First-principles data

crystal, space group, method, result
TiNaRb2F6, #71, r²SCAN+U, "effective mass of holes in the c direction 24 m₀; a-axis hole mass m_h,a 43 m₀"
NpFeBr6, #162, r²SCAN+U+rVV10, effective mass of holes in the a–b plane 6.9 m₀; effective mass of holes in the c direction 3.8 m₀
InCa3Sb3, #62, r²SCAN+rVV10, "effective mass of holes in the c direction 0.19 m₀; a-axis hole mass m_h,a 0.47 m₀; m*_h,b 0.49 m₀"
V2BiYO8, #119, DFT-r2SCAN, effective mass of holes in the a–b plane 1.9 m₀; effective mass of holes in the c direction 0.97 m₀
BeCu2SiSe4, #121, DFT-r2SCAN, effective mass of holes in the a–b plane 0.66 m₀; effective mass of holes in the c direction 0.63 m₀
TiH2I3, #194, r²SCAN+U+rVV10, effective mass of holes in the a–b plane 6.1 m₀; effective mass of holes in the c direction 1.5 m₀
Na3Cm2(BO3)3, #38, DFT-r2SCAN, "a-axis hole mass m_h,a 1.4 m₀; effective mass of holes in the c direction 15 m₀; m*_h,b 23 m₀"
Ca3Ba3As2P4, #189, r²SCAN+rVV10, effective mass of holes in the a–b plane 1.0 m₀; effective mass of holes in the c direction 0.53 m₀
cesium tetrachloroaluminate, #62, r²SCAN+rVV10, "m*_h,b 2.0 m₀; effective mass of holes in the c direction 15 m₀; a-axis hole mass m_h,a 43 m₀"
RaNa3As2, #71, r²SCAN+rVV10, "a-axis hole mass m_h,a 0.54 m₀; m*_h,b 1.1 m₀; effective mass of holes in the c direction 2.4 m₀"
orthorhombic strontium cerate, -, DFT-r2SCAN, "effective mass of holes in the c direction 3.1 m₀; m*_h,b 3.4 m₀; a-axis hole mass m_h,a 3.6 m₀"
Cu2GdLa3O8, #99, DFT-r2SCAN, effective mass of holes in the a–b plane 0.35 m₀
Ca6Te5Se, #12, r²SCAN+rVV10, hole mass 3° off [101] 0.60 m₀; hole mass m_h (⊥ to that direction) 0.64 m₀
K5(AsO4)F2, Amm2, DFT-r2SCAN, "a-axis hole mass m_h,a 2.8 m₀"
C11H17NO3S, P-1, r²SCAN+rVV10, hole mass 9° off [111] 5.0 m₀; hole mass 26° off [110] 20 m₀; hole mass 13° off [1−10] 41 m₀
MnBiTlBr6, #163, r²SCAN+U+rVV10, effective mass of holes in the a–b plane 1.8 m₀; effective mass of holes in the c direction 1.4 m₀